Co3Mg4PdRh6 [P63/mmc] | GGA-PBE (remark: another spin order may be lower) | total magnetic moment: 9.25 μB/formula unit
Ac3Li2Rh7 [R3m] | r²SCAN | total magnetic moment: 0.00 μB/formula unit
AlY5 [Cmmm] | r²SCAN | total magnetic moment: 0.00 μB/formula unit
S4TaZr [P2/m] | rev-vdW-DF2 | total magnetic moment: 0.00 μB/formula unit